Simulation summary

Compound & Symmetry & Functional & Result \\
\hline
AgPdSnS4 & Imma & r²SCAN & volume of the unit cell (Z = 4) 583.0 Å³ \\
K2CeCu2S4 & C2/m & PET-OMat-S (machine-learned potential) & volume of the conventional unit cell 411.4 Å³; number of atoms in the cell 18 \\
GeSb$_{2}$S$_{4}$ & R$\bar{3}$m, rhombohedral & r²SCAN+rVV10 & volume of the conventional unit cell (hexagonal axes) 474.8 Å³; number of atoms in the cell 21 \\
Ti$_{2}$NbCuAl$_{4}$ & Pmmm, orthorhombic & r²SCAN & conventional cell volume 123.3 Å³; number of formula units Z 1; volume per atom 15.41 Å³ \\
ZnSnBi2 & I-42d & r²SCAN+rVV10 & volume of the unit cell 545.1 Å³; number of formula units Z 4; volume per atom 34.07 Å³ \\
HfPd2Ag & P4/mmm & r²SCAN & unit cell volume (4 atoms) 67.47 Å³ \\
Hf$_{2}$ZrSiO$_{8}$ & Pmm2, orthorhombic & PBEsol & volume of the unit cell (12 atoms) 125.3 Å³ \\
Nb$_{8}$Fe & Fmmm, orthorhombic & GFN1-xTB (tight binding) & conventional cell volume 640.7 Å³; number of formula units Z 4 \\
BaTlSCl & R3m, rhombohedral & sX-LDA & cell volume (hexagonal axes) 387.2 Å³; number of formula units Z 3 \\
HfSnS$_{4}$ & P$\bar{4}$m2, tetragonal & r²SCAN & conventional cell volume (Z = 4) 560.0 Å³; volume per atom 23.33 Å³ \\
C$_{16}$H$_{11}$ClN$_{2}$OS$_{2}$ & P$\bar{1}$, triclinic & r²SCAN+rVV10 & cell volume 745.1 Å³; number of atoms in the cell 66 \\
BaCr2Cl6 & Cmcm & PBE & volume of the unit cell 942.1 Å³; number of atoms in the cell 36 \\
Al2S2Se & I41md & r²SCAN-L & unit cell volume (Z = 4) 482.7 Å³ \\
α-CsPbBr$_{3}$ & - & revPBE+D3(BJ) & volume of the unit cell 212.0 Å³; number of atoms in the cell 5; volume per atom 42.40 Å³ \\
RuCoSi4 & R-3m & MACE-MPA-0 (machine-learned potential) & unit-cell volume (hexagonal axes, 18 atoms) 252.7 Å³ \\
CdHg$_{2}$ZnSTe$_{3}$ & Amm2, orthorhombic & HSE06 & conventional cell volume 499.4 Å³; number of atoms in the cell 16 \\